Calculated properties

crystal; space group; functional; ratio of upper to lower edge energy of the lowest-energy phonon gap with the r2SCAN meta-GGA (taken as 1 if gapless); zero-point vibrational energy (ZPVE) from the r2SCAN meta-GGA [meV per atom]; r2SCAN phonon entropy S_ph(298 K) [J/(mol K)]; harmonic phonon specific heat C_ph at 298 K using the r2SCAN functional [J/(mol K)]
V5O4S; P63/mmc; harmonic phonons (r2SCAN, with PBEsol+U's Born charges); 1; 57.9; 194; 204